Crystal; Symmetry; System; Method; Remark; Lowest optical-branch frequency at the BZ center (negative for an imaginary mode) [cm⁻¹]
Ni2Ti; Fd-3m; -; r²SCAN; -; -31.25
TaVRu2; P4/mmm; on the lattice of ZrVRu2; MACE-MPA-0 (machine-learned potential); -; -65.11
GaAl4As4Sb; I-4m2; -; PBEsol; -; 55.82
TiS2; P42/mnm; -; PET-MAD-S 1.6 (machine-learned potential); -; 28.22
Mo4La2O15; P21/c; -0.5% biaxial strain in the (001) plane; PBEsol; -; 40.92
Sc2S; P4/nmm; +1.5% biaxial strain in the (100) plane; vdW-DF2; -; 96.44
NaRb5O2Te; P4/mmm; -; PBEsol; -; 45.21
ordered HgS0.8Se0.2; I-4; -; r²SCAN; -; 21.85
Heusler MnRh2Ge; Fm-3m; -; PBEsol; -; 163.0
SnInTe3; P-31m; -; LDA; -; 25.37
KTaO3; Pm-3m; +1.8% shear strain between [001] and [110]; r²SCAN; doubtful: two programs disagree under PBEsol; -46.96
Mg2FeH6; Fm-3m; +4.5% shear strain between [110] and [001]; MACE-MPA-0 (machine-learned potential); -; 168.9